Calculated properties

| formula | space group | theory | hole mass (along a) [m_e] | hole mass (along b) [m_e] | hole mass (along c) [m_e] |
|---|---|---|---|---|---|
| Ba2Nb2TeO10 | Pbca | r²SCAN | 6.4 | 16 | 21 |